Simulation summary

When monoclinic Ba2Ca2Au4As3P (Cm) (at 1 GPa) is calculated with r²SCAN, the calculated band gap is 0.00 eV.
We ran r²SCAN on orthorhombic Ti8CdB14Sb (Pmn21) and found that its calculated band gap is 0.00 eV.